DFT results

* MnZrGe (#62): r²SCAN largest spin moment within a sphere 3.46 μB, best other order less best altermagnet -57 meV per magnetic atom
* Cu4Sc3Si4(121) slab (#71), Cu-terminated, with Si beneath: r²SCAN tensile surface stress averaged over directions 1.1 N/m
* PdRh8La3 (#166): r²SCAN permittivity at 633 nm (ε1) -10, permittivity at 633 nm (ε2) 29
* InHfTe2 (#166): PET-OMat-S (machine-learned potential) shear modulus (Hill average) 9.29 GPa, Young's modulus (Hill average) 24.73 GPa, elastic constant C11 48.04 GPa, elastic constant C12 9.02 GPa, elastic constant C13 12.84 GPa, elastic constant C33 56.07 GPa